First-principles data

| compound | symmetry | method | upper-to-lower edge frequency ratio of the lowest phonon band gap (r2SCAN, 1 if no gap) | highest lattice vibrational frequency from the r2SCAN meta-GGA [cm⁻¹] | lowest optical phonon frequency ω_opt(Γ) in r2SCAN (< 0 if imaginary) [cm⁻¹] | average vibrational frequency of Sn (r2SCAN) [cm⁻¹] | single-axis r.m.s. atomic displacement √⟨u²⟩ of Sn at T = 298 K (r2SCAN meta-GGA) [Å] | single-axis r.m.s. atomic displacement √⟨u²⟩ of Sn at T = 0 K (r2SCAN meta-GGA) [Å] |
|---|---|---|---|---|---|---|---|---|
| Th2SnH4 | I4/mcm, No. 140 | r²SCAN, harmonic | 3.64 | 1261 | 25 | 115 | 0.083 | 0.0371 |